Calculated properties

GeCl4 (germanium tetrachloride) (I-43m, #217) by r2SCAN+rVV10 => magnetic moment 0.00 μB per formula unit
Cu2BeGeS4 (I-42m) by r2SCAN+rVV10 => total spin moment 0.00 μB per formula unit
IrMn (Pm-3m) by BLYP (remark: another spin order may be lower) => total magnetic moment 3.93 μB/formula unit
Cu5Mg3O8 (Pm, #6) by DFT (PBEsol) (remark: another spin order may be lower) => net moment 2.14 μB per formula unit
orthorhombic dicobalt silicide by DFT-LDA => magnetic moment per formula unit 0.28 μB
Ru3Ti2Sb2 (R3m, #160) by DFT (r2SCAN) => magnetic moment 0.00 μB per formula unit
Mn3HgO6 (C2/m, #12) by r2SCAN+U => total magnetic moment 9.41 μB/formula unit
Cs2SiF6 (P-3m1) by r2SCAN0 => net moment per formula unit 0.00 μB
V2O5 (vanadium pentoxide) (Pnma, #62) by DFT (r2SCAN) => total magnetic moment 0.00 μB per formula unit
Cu2PSe4F (P-1) by r2SCAN+rVV10 => total magnetic moment 0.00 μB/formula unit
AlTiHf2B4 (P63/mmc, #194) by DFT (r2SCAN) => net moment 0.00 μB per formula unit
PtCoFe2 (Cmcm, #63) by WC (remark: another spin order may be lower) => total spin moment 7.49 μB/formula unit